First-principles data

When the point defect In_Cd in tetragonal AgCuCdGeSe4 (I-4, no. 82) (under the most favorable growth conditions for the defect) is calculated with r2SCAN+rVV10 with HSE06 band edges, the formation energy with Fermi level at valence band top (charge +1) is -0.16 eV and the formation energy with Fermi level at valence band top (charge 0) is 0.65 eV.

We ran r2SCAN on ScPtSn (P-62m) and found that its reflectance (450 nm) is 50 %, its reflectance (550 nm) is 52 %, its reflectance (633 nm) is 48 % and its reflectance (650 nm) is 48 %.

We ran r2SCAN+U+rVV10 on rhombohedral Na2TlMnCl6 (R3, no. 146) and found that its energy above hull is 60 meV/atom, its density is 3.41 g/cm³ and its formation energy with spin-orbit coupling is -1.551 eV/atom.

When LaCuGa (P63/mmc) is calculated with r2SCAN, the states at the Fermi level per eV per atom of its element (La 5d) is 0.88, the states at the Fermi level per eV per atom of its element (La 4f) is 0.11, the states at the Fermi level per eV per atom of its element (Cu 3d) is 0.14, the states at the Fermi level per eV per atom of its element (Ga 4s) is 0.015 and the states at the Fermi level per eV per atom of its element (Ga 4p) is 0.96.

When orthorhombic YCoRu (Imma, no. 74) is calculated with r2SCAN, the nearest neighbours (Co–Ru) is 2.59 Å and the nearest neighbours (Y–Ru) is 2.96 Å.

When Mo5B2P (I4/mcm) is calculated with r2SCAN, the highest phonon energy is 75 meV.

When hexagonal Al5C3N (P63mc, no. 186) is calculated with r2SCAN, the mean longitudinal polar phonon is 88 meV.

We ran r2SCAN with HSE06 band edges on the point defect Cd_Li in cubic Li2PtH6 (Fm-3m, no. 225) and found that its transition level above valence band (+1/0) is 3.86 eV and its transition level below conduction band (+1/0) is 0.03 eV.